SevenNet-l3i5 (machine-learned potential) run on Ta2NbCN2 [Cm] finished: unit cell volume = 286.0 Å³, number of formula units Z = 4
r2SCAN meta-GGA run on Fr2Tl2I3Br [Pm] finished: unit cell volume (8 atoms) = 402.1 Å³, volume per atom = 50.27 Å³
r2SCAN+D3(BJ) run on monoclinic Bi2Ba2O2Te3 [C2/m, #12] finished: unit cell volume (Z = 2) = 540.5 Å³
rVV10 run on triclinic Nb2Hf2SeS3Te4 [P1, #1] finished: unit cell volume = 311.2 Å³, number of atoms in the cell = 12